PET-OMat-S (machine-learned potential) run on ordered LiIn0.5Ga0.5Te2 (#82) finished: elastic constant C44 = 16.82 GPa, highest zone-centre vibration of the computed cell = 306.8 cm⁻¹, Poisson's ratio (Hill average) = 0.289, longitudinal speed of sound in a polycrystal = 3.002 km/s, transverse speed of sound in a polycrystal = 1.634 km/s, elastic Debye temperature = 170.2 K
PET-MAD-S 1.6 (machine-learned potential) run on ordered Cd0.2Hg0.4Zn0.4Se (#160) finished: elastic constant C44 = 16.05 GPa, Poisson's ratio (Hill average) = 0.341, longitudinal speed of sound in a polycrystal = 3.413 km/s, transverse speed of sound in a polycrystal = 1.675 km/s, elastic Debye temperature = 187.4 K
EAM (force field) run on Co7Pd2 (#162) finished: elastic constant C44 = 50.48 GPa, Poisson's ratio (Hill average) = 0.353, longitudinal speed of sound in a polycrystal = 5.137 km/s, transverse speed of sound in a polycrystal = 2.449 km/s, elastic Debye temperature = 356.6 K
MACE-MPA-0 (machine-learned potential) run on ordered HgS0.5Se0.25Te0.25 (#121) finished: elastic constant C44 = 16.35 GPa, Poisson's ratio (Hill average) = 0.360, longitudinal speed of sound in a polycrystal = 2.811 km/s, transverse speed of sound in a polycrystal = 1.313 km/s, elastic Debye temperature = 140.8 K
PET-OMAD-S (machine-learned potential) run on ZrPd2Zn (#194) finished: elastic constant C44 = 31.32 GPa, highest zone-centre vibration of the computed cell = 219.8 cm⁻¹, Poisson's ratio (Hill average) = 0.367, longitudinal speed of sound in a polycrystal = 4.642 km/s, transverse speed of sound in a polycrystal = 2.130 km/s, elastic Debye temperature = 280.1 K
r2SCAN run on FeGe2 (#136) finished: elastic constant C44 = 82.04 GPa, Poisson's ratio (Hill average) = 0.268
r2SCAN run on Pd (Fm-3m) finished: elastic constant C44 = 72.51 GPa, Poisson's ratio (Hill average) = 0.384, longitudinal speed of sound in a polycrystal = 4.578 km/s, transverse speed of sound in a polycrystal = 1.985 km/s, elastic Debye temperature = 270.2 K; vs measured: C44 = 71.73 GPa (cubic, single crystal, 300 K), Poisson's ratio = 0.39 (fcc, 298 K, annealed), longitudinal speed of sound = 4.68 km/s, transverse speed of sound = 1932 m/s (polycrystal, 293 K), Debye temperature = 275 K (fcc, 298 K, calorimetric)
PET-MAD-S 1.6 (machine-learned potential) run on CsHgScF6 (P312) finished: elastic constant C44 = 10.19 GPa, Poisson's ratio (Hill average) = 0.378, longitudinal speed of sound in a polycrystal = 2.924 km/s, transverse speed of sound in a polycrystal = 1.293 km/s, elastic Debye temperature = 157.4 K
PET-OMat-S (machine-learned potential) run on EuFe5 (#191) finished: elastic constant C44 = 58.84 GPa, Poisson's ratio (Hill average) = 0.280, longitudinal speed of sound in a polycrystal = 4.434 km/s, transverse speed of sound in a polycrystal = 2.450 km/s, elastic Debye temperature = 329.6 K
PET-MAD-S 1.6 (machine-learned potential) run on K2MgGeS4 (#121) finished: elastic constant C44 = 12.55 GPa, highest zone-centre vibration of the computed cell = 393.0 cm⁻¹, Poisson's ratio (Hill average) = 0.259, longitudinal speed of sound in a polycrystal = 4.397 km/s, transverse speed of sound in a polycrystal = 2.507 km/s, elastic Debye temperature = 287.8 K
SevenNet-l3i5 (machine-learned potential) run on ordered RuTa0.5Nb0.5N2 (#156) (remark: doubtful: it relaxed to a cell whose proportions differ from the given one's by over 8%) finished: elastic constant C44 = 13.18 GPa, Poisson's ratio (Hill average) = 0.444, longitudinal speed of sound in a polycrystal = 5.347 km/s, transverse speed of sound in a polycrystal = 1.693 km/s, elastic Debye temperature = 246.8 K
MACE-MPA-0 (machine-learned potential) run on NbW2Mo2C5 (#156) finished: elastic constant C44 = 132.4 GPa, Poisson's ratio (Hill average) = 0.318, longitudinal speed of sound in a polycrystal = 7.476 km/s, transverse speed of sound in a polycrystal = 3.860 km/s, elastic Debye temperature = 586.9 K